{"compound": "SnFe2PbO6", "space_group": "Pmn21", "method": "MS-B86bl", "remark": "not the ground state", "net magnetic moment per formula unit [μB]": 7.44}
{"compound": "FeNbAs", "space_group": "Pnma", "method": "r2SCAN", "net magnetic moment per formula unit [μB]": 0.00}
{"compound": "MnLaO3", "space_group": "R-3", "method": "PBEsol", "remark": "not the ground state", "net magnetic moment per formula unit [μB]": 1.00}
{"compound": "NdIrPt2Be2", "space_group": "P6/mmm", "method": "r2SCAN+rVV10", "remark": "4f moments left out", "net magnetic moment per formula unit [μB]": 0.00}
{"compound": "MgSn2O5", "space_group": "Cmcm", "method": "r2SCAN+rVV10", "net magnetic moment per formula unit [μB]": 0.00}
{"compound": "FeN4", "space_group": "P-1", "method": "LDA", "net magnetic moment per formula unit [μB]": 0.12}
{"compound": "Au3Ba", "space_group": "P63/mmc", "method": "PBE", "net magnetic moment per formula unit [μB]": 0.00}
{"compound": "Li3Fe3PdO8", "space_group": "R-3m", "method": "SCAN", "remark": "another spin order may be lower", "net magnetic moment per formula unit [μB]": 15.0}